According to GGA-PBEsol, Li2TiMoO6 in R3 has a unit-cell volume (hexagonal axes, 30 atoms) of 301.0 Å³ and a volume per atom of 10.03 Å³. At the PET-OMat-S (machine-learned potential) level, PbLaAgSeTe2 in Cmcm shows a unit-cell volume of 734.5 Å³ and a number of formula units Z of 4. According to SevenNet-l3i5 (machine-learned potential), LuPd2Sn in Fm-3m has a unit-cell volume (16 atoms) of 303.5 Å³. At the GGA-PBE level, CoCuIn in P3m1 shows a unit-cell volume of 46.46 Å³ and a number of formula units Z of 1. At the r²SCAN level, AgPdO2 in I4_1/amd shows a unit-cell volume of 433.0 Å³ and a number of atoms in the cell of 32. At the r²SCAN level, Mn3Sb in P6_3/mmc shows a unit-cell volume of 132.2 Å³ and a number of atoms in the cell of 8. At the r²SCAN level, Pb2CdTeSe2 in C2 shows a unit-cell volume of 350.6 Å³ and a number of formula units Z of 2. According to GGA-PBEsol, MgHF in Ima2 has a unit-cell volume of 253.5 Å³ and a number of formula units Z of 8. At the HSE06 level, CaSn2O5 in C2/c shows a unit-cell volume of 452.4 Å³ and a number of formula units Z of 4. At the SevenNet-0 (machine-learned potential) level, Zr4FeIr3 in I4/mmm shows a unit-cell volume of 284.9 Å³ and a number of formula units Z of 2. According to r²SCAN, Ru6IrB3 in P6_3mc has a unit-cell volume of 228.2 Å³ and a number of atoms in the cell of 20. At the r²SCAN+D3(BJ)+SOC level, K2Li2TiSe4 in C222 shows a unit-cell volume of 469.8 Å³ and a number of atoms in the cell of 18. According to r²SCAN+U, Ba3Fe2O7 in P2_1/m has a unit-cell volume of 350.9 Å³, a number of atoms in the cell of 24 and a volume per atom of 14.62 Å³. According to GGA-PBEsol, Co12NiPd3 in P-6m2 has a unit-cell volume (Z = 1) of 181.0 Å³. At the HSE06 level, LaFeSi3 in I4mm shows a unit-cell volume of 166.7 Å³, a number of atoms in the cell of 10 and a volume per atom of 16.67 Å³. According to GGA-PBEsol, AlGeP in P3m1 has a unit-cell volume (6 atoms) of 127.8 Å³. According to r²SCAN, tulameenite (FePt2Cu) has a unit-cell volume (Z = 1) of 54.76 Å³. At the HSE06 level, Hg8Cd7PtO16 in P21/c shows a unit-cell volume of 1055 Å³ and a number of formula units Z of 2. At the r²SCANh level, Ba15SrZr12Ti4O48 in Cm shows a unit-cell volume of 2275 Å³, a number of formula units Z of 2 and a volume per atom of 14.22 Å³. At the r²SCAN+U level, Mn2PdO6 in Pbcn shows a unit-cell volume of 343.8 Å³, a number of atoms in the cell of 36 and a volume per atom of 9.550 Å³. At the r²SCAN+U+rVV10 level, C5H18N2O21Se6V3 in P1 shows a unit-cell volume (55 atoms) of 581.9 Å³ and a volume per atom of 10.58 Å³. At the MS1 level, Hf2Ta3MoC6 in P-3m1 shows a unit-cell volume of 135.6 Å³ and a number of formula units Z of 1. According to GGA-PBEsol, CsNi12CuZn9As2 in P4/mmm has a unit-cell volume of 333.2 Å³ and a number of atoms in the cell of 25. According to optB88-vdW, SnPBr in P3m1 has a unit-cell volume of 81.84 Å³, a number of atoms in the cell of 3 and a volume per atom of 27.28 Å³. At the r²SCAN+D3 level, SrIn2As2 in P63/mmc shows a unit-cell volume (10 atoms) of 280.2 Å³. At the SevenNet-0 (machine-learned potential) level, Zr3TiAu4In8 in I4/mmm shows a unit-cell volume (32 atoms) of 673.1 Å³. At the HSE06 level, NiGe2 in Pnnm shows a unit-cell volume of 91.20 Å³ and a number of atoms in the cell of 6. At the HSE06 level, Sr3Ga3TaSi2O14 in P321 shows a unit-cell volume (23 atoms) of 305.0 Å³. According to r²SCAN+rVV10, YbCuC in C2/m has a unit-cell volume (Z = 4) of 177.1 Å³. At the r²SCAN+rVV10 level, PuO2(SeO3) in P21/m shows a unit-cell volume (Z = 2) of 205.1 Å³ and a volume per atom of 14.65 Å³. According to GGA-PBEsol, Ir2CoAl3 in P4/mmm has a unit-cell volume (Z = 1) of 76.13 Å³. At the r²SCAN level, V5N4 in I4/m shows a unit-cell volume of 170.5 Å³ and a number of atoms in the cell of 18.